DFT results

* F-43m CdTe (110)/F-43m InSb (110) heterointerface: r2SCAN+rVV10 valence band discontinuity ΔE<sub>v</sub> (positive if higher in the film) -0.65 eV [lab value: the interface of InSb with CdTe: valence band offset 0.87 eV (InSb's edge is the higher)]
* Cmcm Gd<sub>3</sub>NbO<sub>7</sub> (100)/R-3m LaSb<sub>5</sub>O<sub>12</sub> (10-14) heterointerface: r2SCAN+rVV10 with HSE06 band edges (remark: 4f levels left out) valence band discontinuity ΔE<sub>v</sub> (positive if higher in the film) 0.606 eV, conduction band discontinuity ΔE<sub>c</sub> (positive if higher in the film) 0.161 eV
* Fm-3m MgO(100) on F-43m InSb(110), fit 2: r2SCAN+rVV10 with HSE06 band edges valence band discontinuity ΔE<sub>v</sub> (positive if higher in the film) -2.10 eV, conduction band discontinuity ΔE<sub>c</sub> (positive if higher in the film) 4.50 eV
* P-4m2 AlInP2(100) [zincblende (110)] on P-4m2 AlGaAs2(112) [zincblende (110)], fit 4: r2SCAN+rVV10 with HSE06 band edges (remark: not checked against measurements) valence band discontinuity ΔE<sub>v</sub> (positive if higher in the film) -0.43 eV, conduction band discontinuity ΔE<sub>c</sub> (positive if higher in the film) 0.00 eV
* P63mc CdS(10-10) on Pnma Mg2SiO4(100): r2SCAN+rVV10 with HSE06 band edges valence band discontinuity ΔE<sub>v</sub> (positive if higher in the film) 1.20 eV, conduction band discontinuity ΔE<sub>c</sub> (positive if higher in the film) -3.39 eV
* Fm-3m LiF (100)/Pm-3m KMnF<sub>3</sub> (100) heterointerface: r2SCAN+rVV10 with HSE06 band edges valence band discontinuity ΔE<sub>v</sub> (positive if higher in the film) -3.39 eV, conduction band discontinuity ΔE<sub>c</sub> (positive if higher in the film) 3.38 eV
* F-43m BN (110)/P-43m Cu<sub>3</sub>NbS<sub>4</sub> (110) heterointerface: r2SCAN+rVV10 with HSE06 band edges valence band discontinuity ΔE<sub>v</sub> (positive if higher in the film) -1.64 eV, conduction band discontinuity ΔE<sub>c</sub> (positive if higher in the film) 1.58 eV
* I-42d AgInS<sub>2</sub> (103)/I-42d AgGaS<sub>2</sub> (103) heterointerface: r2SCAN+rVV10 with dielectric-dependent hybrid r2SCAN band edges (remark: not checked against measurements) valence band discontinuity ΔE<sub>v</sub> (positive if higher in the film) 0.07 eV, conduction band discontinuity ΔE<sub>c</sub> (positive if higher in the film) -0.82 eV